Simulation summary

SiO₂, Li diffusing interstitially, α-quartz, q = +1 | r²SCAN (remark: this method missed its lab check) | migration energy barrier in the [0 0 1] direction: 0.14 eV
BaLaSi₄N₇ in P6₃mc | r²SCAN | mn* parallel to the (001) plane: 0.43 m₀ | effective electron mass in the c direction: 0.54 m₀
PdPtGa in Pnma | r²SCAN | ΔHf: -0.64 eV/atom
Ba₂CeTiO₆ in C2/m | HSE | calculated band-gap energy: 4.01 eV
amorphous Ta₀.₇In₀.₃O₂.₂/4H-SiC interface | r²SCAN with hybrid band edges (remark: a learned potential made the glass; this method failed a lab check: barrier for electrons) | band offset CBM(Ta₀.₇In₀.₃O₂.₂) − CBM(4H-SiC): 0.005 eV
Sc₂Rh₃Ga in P3̄m1 | r²SCAN (remark: metallic, and in good metals electrons carry most of the heat) | Pugh's ductility index (B/G): 2.23 | P-wave velocity VP: 5.65 km/s | S-wave velocity VS: 3.00 km/s | average acoustic velocity: 3.35 km/s | TD: 401 K | minimum lattice thermal conductivity: 1.0 W m⁻¹ K⁻¹
K₂C₄O₂S₂·2H₂O in P2₁/c | r²SCAN+rVV10 | principal EFG component Vzz at the K site: -1.26 ×10²¹ V/m² | EFG asymmetry parameter η at the K site: 0.82 | size of the K NMR quadrupolar coupling CQ: 1.83 MHz | frequency of the uppermost K NQR line: 1.01 MHz | principal EFG component Vzz at the S site: -16.3 ×10²¹ V/m² | EFG asymmetry parameter η at the S site: 0.84
Cu₄Zn₈In in I4/mmm | r²SCAN | closest Cu–Zn contact distance: 2.49 Å | closest Zn–In contact distance: 2.96 Å
P-6m2 WN(0001) on Pnma GeS(100) | r²SCAN+rVV10 (remark: this method failed a lab check: work of separation) | separation work: 2.82 J/m2
VMnFe₂ in P4/mmm | r²SCAN | ΔHf: -0.02 eV/atom
MoFe₂Pt in I4̄m2 | GGA-PBEsol | bulk modulus: 248 GPa
K₆H₂ICl₃ in C2/m | r²SCAN+rVV10 | hull distance: 50 meV/atom | cohesive energy per atom: 2.78 eV/atom | calculated density: 2.11 g/cm³ | E_form (SOC): -1.477 eV/atom
Ga₂SiO₅ in Pnma | r²SCAN | ΔHf: -2.42 eV/atom
K₄NaCuO₂S in P4/mmm | r²SCAN+rVV10 | closest Cu–O contact distance: 1.78 Å | closest Na–O contact distance: 2.21 Å | closest K–O contact distance: 2.65 Å | closest K–S contact distance: 3.28 Å
BaAuGa₂Si in Imm2 | r²SCAN | principal EFG component Vzz at the Ba site: 1.40 ×10²¹ V/m² | EFG asymmetry parameter η at the Ba site: 0.03 | size of the Ba NMR quadrupolar coupling CQ: 8.00 MHz | frequency of the uppermost Ba NQR line: 4.00 MHz | principal EFG component Vzz at the Si site: -1.07 ×10²¹ V/m² | EFG asymmetry parameter η at the Si site: 0.21
Cs2HgGeTe4 in I-42m | r²SCAN+rVV10 | electron DOS effective mass: 0.35 m₀ | effective density of states for electrons at room temperature: 5.3e+18 cm⁻³ | gap to the next-higher conduction band: 1.78 eV | hole effective mass: 0.88 m₀ | m*_DOS,h: 1.5 m₀ | Nv at room temperature: 4.4e+19 cm⁻³
SrPbMnCl₆ in P3̄1c | r²SCAN+U+rVV10 | Pb 6s PDOS per atom integrated over occupied states: 2.0 | barycentre of the filled part of the Pb 6s band referenced to the valence band edge Ev: -6.20 eV | Pb 6p PDOS per atom integrated over occupied states: 1.2 | Mn 3d PDOS per atom integrated over occupied states: 5.2 | barycentre of the filled part of the Mn 3d band referenced to the valence band edge Ev: -2.76 eV | Cl 3p PDOS per atom integrated over occupied states: 5.6
La₈NiIr₃Au₄ in R3̄m | r²SCAN | partial DOS of La 5d states at EF per eV and La atom: 0.58 | partial DOS of La 4f states at EF per eV and La atom: 0.070 | partial DOS of Ni 3d states at EF per eV and Ni atom: 0.11 | partial DOS of Ir 5d states at EF per eV and Ir atom: 0.082 | partial DOS of Au 5d states at EF per eV and Au atom: 0.029
LaYMg₄ in F4̄3m | r²SCAN | bare Drude plasma energy: 3.24 eV | lowest-energy plasmon: 4.68 eV | photon-energy span of the clear window above the plasmon: 0.00 eV | −Re(ε)/Im(ε) at a wavelength of 633 nm: 0.37 | solar-weighted absorptance of an optically thick sample: 34 % | luminous transmittance of a 10 nm thick film: 29 %
amorphous Zr2Al2O7, O vacancy, mean over sites | HSE (remark: this method missed its lab check; a learned potential made the glass; only 2 of 6 sites gave a value) | vertical charge transition level above the VBM, charge +2 to +1: 4.83 eV | unrelaxed charge transition level, energy below E_CBM, +2 → +1 in the +2 geometry: 0.38 eV
PdAuNiSn₂ in P3m1, (101̄0) in-plane biaxial strain of -0.5% | HSE | DOS within ~0.2 eV of EF: 0.273 states/eV per atom | elastic strain energy: 0.432 meV/atom | mean biaxial stress (tension positive): -0.705 GPa
CaAu₂Ge in Pnma | r²SCAN | principal EFG component Vzz at the Ca site: 1.16 ×10²¹ V/m² | EFG asymmetry parameter η at the Ca site: 0.26 | size of the Ca NMR quadrupolar coupling CQ: 1.14 MHz | frequency of the uppermost Ca NQR line: 0.243 MHz | principal EFG component Vzz at the Ge site: 5.60 ×10²¹ V/m² | EFG asymmetry parameter η at the Ge site: 0.72
Tl₂TaBr₂Cl₄ in C2/m | r²SCAN+rVV10 | average electron effective mass: 1.90 m₀
zinc-blende AlP in F-43m, Ti on Al's site, in the growth that favours it most | r²SCAN with HSE06 band edges | formation energy at the VBM for charge state +1: 0.69 eV | formation energy at the VBM for charge state 0: 2.04 eV | formation energy at the VBM for charge state -1: 4.25 eV | formation energy at the VBM for charge state -2: 7.50 eV